First-principles data

compound  symmetry  functional  remark  result
chromous chloride  Pnnm  r2SCAN+rVV10  -  net moment 0.00 μB per formula unit
Ho₂Fe₆BC₃  P-6m2  mBEEF  another spin order may be lower  net moment 9.21 μB per formula unit
MnGe  P213  r2SCAN  -  total magnetic moment per formula unit 0.00 μB
YAu₃P₂  C2/m  r2SCAN+rVV10  -  magnetic moment 0.00 μB per formula unit
LaCo₂Si  Cmcm  r2SCAN  -  magnetic moment per formula unit 0.38 μB
BaCo₂As₂O₈  R-3  r2SCAN+rVV10  -  net magnetic moment 6.00 μB/formula unit
2H-barium manganite  P6₃/mmc  HSE06  -  magnetic moment per formula unit 0.00 μB
half-Heusler ScPtSn  -  r2SCAN  -  net magnetic moment 0.00 μB per formula unit
CoTaTe2  P21/c  r2SCAN+rVV10  -  total spin moment 0.00 μB per formula unit
Sn₄O₂IBrF₂  Pmna  MS2  -  net magnetic moment 0.00 μB/formula unit
AgGaSiO5  P1  r2SCAN  the magnetic order is undecided  total magnetic moment per formula unit 0.33 μB
cinnabar-type mercuric selenide  -  r2SCAN+D4  -  net magnetic moment 0.00 μB per formula unit
ZnIn₂SnSb₄  I-42m  r2SCANh  -  net magnetic moment per formula unit 0.00 μB
AcMnTeO₆  P-31c  HSE03  another spin order may be lower  net magnetic moment per formula unit 4.00 μB
Na₃Mn₃Ge₂Te₈  R-3m  r2SCAN  the magnetic order is undecided  total magnetic moment 0.00 μB per formula unit
Rh4SnSb  Pmc21  r2SCAN  -  total magnetic moment 0.00 μB/formula unit